Simulation summary

According to r2SCAN, Mg3Rh4Al (P4/mmm) has an interband imaginary permittivity ε″ at 0.5 eV of 34, an interband imaginary permittivity ε″ at 0.75 eV of 28, an interband imaginary permittivity ε″ at 1 eV of 15, an interband imaginary permittivity ε″ at 1.25 eV of 12, an interband imaginary permittivity ε″ at 1.5 eV of 13 and an interband imaginary permittivity ε″ at 2 eV of 12.
According to LDA, K2HgTe2 (I4/mmm) has a strong-absorption edge at α = 10 × 10⁴ cm⁻¹ of 2.774 eV, a R at 589 nm of 19.45 %, a n(589 nm) of 2.572, an extinction coefficient at 589 nm of 0.109, a n(193 nm) of 1.165 and an extinction coefficient at 193 nm of 1.319.
According to r2SCAN and r2SCAN+rVV10, Cs2LiScI6 (P-3m1) has a maximum polar-mode LO frequency ωLO of 306 cm-1.
According to r2SCAN+rVV10 shifted to the HSE06 gap, BaLaCuTe3 (P21/m) has a long-wavelength refractive index of 2.71, an electronic dielectric constant of 7.32, a n(589 nm) of 3.13, an optical birefringence (λ → ∞) of 0.128, a birefringence at a wavelength of 589 nm of 0.267 and a direct absorption onset at α = 1 μm⁻¹ of 2.02 eV.
According to PBEsol, hexagonal WSi2 (P6222) (+2% biaxial strain in the (10-10) plane) has a lowest optical phonon frequency at Γ (imaginary shown as negative) of 143.1 cm-1.
According to r2SCAN, PdBi2 (Pa-3) has a K0 of 80 GPa.
According to r2SCAN+rVV10, RaAm2Si2S8 (Cc) has a computed E_gap of 0.19 eV.
At the r2SCAN level, V4AuSnC2 (P-6m2) shows a Sn 5p orbital occupancy per atom of 2.8, a C 2p orbital occupancy per atom of 3.3 and a C 2p-band center vs. EF (occupied states) of -4.58 eV.
According to r2SCAN, PdCuAg (I4mm) has an elastic modulus c11 of 184 GPa, an elastic modulus c12 of 108 GPa, an elastic modulus c13 of 139 GPa, an elastic modulus c33 of 155 GPa, an elastic modulus c44 of 82.6 GPa and an elastic modulus c66 of 57.6 GPa.
At the r2SCAN level, kesterite Ag2ZnGeS4 (I-4) shows a Zn-site Vzz of -0.52 ×10²¹ V/m², a quadrupole asymmetry parameter for zinc of 0.00, a magnitude of the Zn quadrupole coupling constant of 1.53 MHz, a highest Zn NQR frequency of 0.458 MHz, a Ge-site Vzz of -0.024 ×10²¹ V/m² and a quadrupole asymmetry parameter for germanium of 0.00.
At the r2SCAN+rVV10 with HSE06 band edges level, the point defect V_In in In2Se3 (Cc) (site 4a at 0 0.08 0, in the growth that favours it most) (remark: further charges may be stable) shows an energy of defect formation with the Fermi level at the gap centre of 1.44 eV.
According to r2SCAN, La2AuZn2 (C2/m) has a width of the photon-energy range with hyperbolic dispersion of 0.00 eV and a mean ε2 over 800–2500 nm (interband only, no Drude term) of 47.
According to r2SCAN+rVV10, ScAuSn(110) (F-43m)/Ga2AsP(100) (P-4m2) [zincblende (110)] has a work per unit area to separate the interface into two free surfaces of 1.49 J m⁻², a minimum atom–atom distance between film and substrate of 2.51 Å and a dipole-induced potential shift at the interface of -0.289 eV.
According to LDA, WRhPt (I4mm) (remark: doubtful: it includes the strain energy of another functional's geometry) has a ΔHf of -0.26 eV/atom.
At the r2SCAN and PBEsol+U level, Mn2SiSe4 (Pnma) shows a wavenumber of the most intense infrared band of 431 cm-1, a highest infrared intensity among the vibrational modes of 502 km/mol, a total infrared intensity of 2147 km/mol and a maximum polar-mode LO frequency ωLO of 455 cm-1.
At the r2SCAN level, Fe3NiP8 (P2/m) shows a K0 of 172 GPa.
At the r2SCAN and HSE06 level, LiSr3RuO6 (R-3c) shows a maximum polar-mode LO frequency ωLO of 687 cm-1.
According to GW (G₀W₀@r2SCAN), ZnAlPSe (R3m) has a computed min. direct gap of 3.44 eV, a QP weight at the VBM of 0.78, a QP renormalization factor Z_CBM of 0.81, a computed band gap with SOC of 3.24 eV and a computed minimum direct band gap with spin-orbit coupling of 3.36 eV.
According to r2SCAN+rVV10 with HSE06 band edges, WSe2/BiOBr bilayer has a conduction band offset ΔEc (positive if lower in BiOBr) of 1.33 eV.
According to r2SCAN+rVV10 with HSE06 band edges, the point defect Ti_i in 2H-WSe2 (P63/mmc) (remark: further charges may be stable) has a trap level Et − Ev (2+/+) of 0.88 eV and a trap depth Ec − Et (2+/+) of 0.62 eV.
According to r2SCAN+rVV10, NbP(001) (I41md)/W5Si3(110) (I4/mcm) has a minimum atom–atom distance between film and substrate of 2.63 Å.
According to HSE06+SOC, RbCu2TaTe4 (Ama2) has an a-axis electrical conductivity per relaxation time σ/τ of the undoped material at 900 K of 0.00034 ×10¹⁸ per Ω m s, a relaxation-time-normalized electrical conductivity of the undoped crystal parallel to the b axis at 900 K of 0.00012 ×10¹⁸ per Ω m s and an intrinsic σ/τ along c at 900 K of 0.00026 ×10¹⁸ per Ω m s.
According to r2SCAN+rVV10 shifted to the HSE06 gap, Cs2SiSeS2 (C2/m) has a direct absorption onset at α = 1 μm⁻¹ of 4.08 eV, a computed absorption onset energy minus bandgap of 0.36 eV, a direct absorption onset at α = 10 μm⁻¹ of 4.44 eV, a direct optical absorption coefficient α at λ = 589 nm of 0.00 per μm and a photovoltaic efficiency limit of a 0.5 μm film from direct optical transitions of 0.0 %.
At the PET-OMat-S+D3(BJ) (machine-learned potential) level, 4H-SnS2 (+1.5% shear strain between [1-100] and [11-20]) shows a lowest optical phonon frequency at Γ (imaginary shown as negative) of 27.21 cm-1.